When Pb2SeS [C2/m] is calculated with r²SCAN, the frequency of the lowest Γ-point optical mode (negative values denote imaginary frequencies) is 19.30 1/cm. When the AlZnGdGe2(10-11) surface [P3m1] is calculated with r²SCAN, the surface energy is 0.72 J/m^2. We ran r²SCAN on TiDyO3Cl [C2/m] (temp. 600 K) and found that its cutoff frequency for 50% of the phonon heat transport is 59 1/cm and its cutoff frequency for 90% of the phonon heat transport is 361 1/cm. We ran r²SCAN on NaBe2BO3F2 [C2] and found that its upper bound on the polarization switching barrier is 219 meV/atom, its upper bound on the polar well depth is 45.6 meV/atom and its total-energy difference E(nonpolar reference) − E(polar) is 138 meV/atom. When SnPdS4 [P2/m] is calculated with r²SCAN+rVV10, the mh at 3° to [001] is 0.33 mₑ, the m* of holes at 3° from the normal to (100) is 2.1 mₑ and the hole effective mass along the b axis is 2.4 mₑ. We ran r²SCAN on Sr2Ir3AgSb4 [P-4m2] and found that its average QTAIM atomic volume of Sr is 18.9 Å3, its average QTAIM atomic volume of Ir is 25.9 Å3, its average QTAIM atomic volume of Ag is 20.5 Å3 and its average QTAIM atomic volume of Sb is 23.4 Å3. We ran r²SCAN on ZnPd14Hf [P4/mmm] and found that its magnitude of the Zn quadrupole coupling constant is 0.771 MHz and its highest-frequency Zn NQR line is 0.231 MHz. We ran HSE06 on Cu2Tl3O4 [C2/c] and found that its computed smallest direct band-gap energy Eg,dir is 1.09 eV and its computed electronic band gap Eg with SOC included is 1.07 eV.